Ti3Pd4Zn2 in C2/m by r2SCAN -> density of electronic states at εF 0.53 per eV per atom
Ag7Au5 in C2/m by r2SCAN -> density of electronic states at εF 0.26 per eV per atom